| crystal | symmetry | method | result |
|---|---|---|---|
| Th2YK3S6 | C2/m, monoclinic | r2SCAN+rVV10 | energy above the ground-state hull 61 meV per atom; cohesive energy (E_coh) 5.20 eV per atom; density of states at the Fermi energy 0.55 per eV per atom; unrenormalised electronic heat capacity coefficient 15.6 mJ/(mol K²); density ρ 4.54 g/cm^3; E_form (SOC) -2.012 eV per atom |
| In3Ru2La3 | C2/m, monoclinic | r²SCAN | energy above the ground-state hull 0.0 meV per atom; cohesive energy (E_coh) 4.49 eV per atom; density of states at the Fermi energy 0.50 per eV per atom; unrenormalised electronic heat capacity coefficient 9.36 mJ/(mol K²); density ρ 7.74 g/cm^3 |